Simulation summary

Q: What does DFT-PBEsol give for BaY2N2 (I4/mmm)?
A: The volume of the conventional unit cell is 216.8 Å³, the number of atoms in the cell is 10 and the volume per atom is 21.68 Å³.

Q: What does DFT-r2SCAN give for trigonal K3Tl(TeO3)2 (P-3)?
A: The volume of the conventional unit cell (12 atoms) is 245.5 Å³.

Task: estimate the DFT-PBEsol result for Ti3Fe6Sn2C (P-3m1).
Answer: volume of the conventional unit cell (12 atoms) 145.2 Å³

Task: estimate the MACE-MPA-0+D3(BJ) (machine-learned potential) result for Si2CO2 (I-4m2) (remark: doubtful: it relaxed to a cell whose proportions differ from the given one's by over 8%).
Answer: volume of the conventional unit cell (Z = 2) 118.2 Å³ and volume per atom 11.82 Å³

Task: estimate the SevenNet-0 (machine-learned potential) result for hexagonal Ru5Rh (P-6m2).
Answer: volume of the conventional unit cell 84.09 Å³, number of atoms in the cell 6 and volume per atom 14.02 Å³

Task: estimate the TM result for CrTe2 (Pa-3).
Answer: volume of the conventional unit cell (12 atoms) 276.6 Å³ and volume per atom 23.05 Å³

Task: estimate the DFT-HSE06 result for K2HfCl2I4 (C2/m).
Answer: volume of the conventional unit cell (Z = 2) 710.8 Å³ and volume per atom 39.49 Å³

Task: estimate the HSE06+D3 result for trigonal Ti3SeO5 (P31m).
Answer: volume of the conventional unit cell (Z = 1) 135.2 Å³ and volume per atom 15.02 Å³

Q: What does SG4 give for hexagonal Cu3As (P6_322)?
A: The volume of the conventional unit cell (Z = 2) is 117.1 Å³ and the volume per atom is 14.63 Å³.

Q: What does r2SCAN+U+rVV10 give for monoclinic CuNiI4 (C2)?
A: The volume of the conventional unit cell is 391.7 Å³, the number of formula units Z is 2 and the volume per atom is 32.64 Å³.

Q: What does DFT-r2SCAN give for cubic Cs2CuAlCl6 (Fm-3m)?
A: The volume of the conventional unit cell is 992.9 Å³ and the number of atoms in the cell is 40.

Q: What does DFT-r2SCAN give for orthorhombic Zr2RuPtNi2Si4 (C222)?
A: The volume of the conventional unit cell (Z = 2) is 292.3 Å³.

Q: What does r2SCAN+SOC give for monoclinic Ti2NbMo5 (C2/m)?
A: The volume of the conventional unit cell (16 atoms) is 254.9 Å³.

Q: What does DFT-PBEsol give for trigonal Mg2ZnO3 (P3m1)?
A: The volume of the conventional unit cell is 142.3 Å³, the number of atoms in the cell is 12 and the volume per atom is 11.86 Å³.

Q: What does DFT-HSE06 give for wurtsalt ZnZrN2 (P3m1)?
A: The volume of the conventional unit cell (4 atoms) is 49.00 Å³ and the volume per atom is 12.25 Å³.

Q: What does PET-MAD-S 1.6 (machine-learned potential) give for orthorhombic CaSn3PbS5 (Imm2)?
A: The volume of the conventional unit cell is 500.0 Å³ and the number of formula units Z is 2.